Computed values

Crystal, Symmetry, Method, Energy separation between the spin-up and spin-down valence band maxima [eV], Opposite-spin CBM relative to the overall CBM [eV]
Mg₂UMoO₆, No. 146, r2SCAN+U, 1.67, 0.26
C₈H₁₂CuN₆O₄, No. 2, r2SCAN+rVV10, 0.68, 0.89
K₂RhH₂F₈, No. 14, DFT-r2SCAN, 0.29, 1.90
NiSb₂F₈·6H₂O, No. 14, r2SCAN+U+rVV10, 0.13, 0.34
BaAgPuS₃, No. 63, r2SCAN+rVV10, 1.37, 0.66
BaMn₃Fe₃O₁₁, No. 63, r2SCAN+U, 1.02, 0.51
Rb₃NpPu₂S₆, No. 12, r2SCAN+rVV10, 2.01, 0.85
CaGd₄O₇, No. 2, DFT-r2SCAN, 0.06, 0.04
Rb₂GaPuCl₆, No. 14, r2SCAN+U, 0.51, 1.63
Li2TlMnCl8, P-1, r2SCAN+U, 0.18, 1.10
Rb₃Pa₂UAs₆, No. 12, r2SCAN+rVV10, 0.09, 0.42
Cu₂Mn₂O₇, No. 43, r2SCAN+U, 0.49, 1.27
CrPaZrO₆, No. 163, r2SCAN+U, 0.31, 0.58
Yb₂WO₆, No. 13, DFT-r2SCAN, 0.48, 2.47
Eu(ClO₄)₃, No. 176, DFT-r2SCAN, 0.06, 4.16
Na2BaNpCl8, P2/m, r2SCAN+U, 0.00, 0.70
Na₄U₃NpN₈, No. 166, DFT-r2SCAN, 1.33, 0.16
K3GdBr6, C2, r2SCAN+rVV10, 0.05, 1.08
BaMgCoF₆, No. 15, r2SCAN+U, 0.87, 0.73
Na₂PuO₄, No. 55, r2SCAN+U, 0.39, 0.80
VPO₄·2H₂O, No. 14, r2SCAN+U, 1.92, 1.30
K₂LaNb₆Cl₁₈, No. 148, DFT-r2SCAN, 0.84, 0.03
NaPu₂F₉, No. 9, r2SCAN+U, 0.94, 1.01
CsEuCr₂O₈, No. 164, DFT-r2SCAN, 0.37, 2.08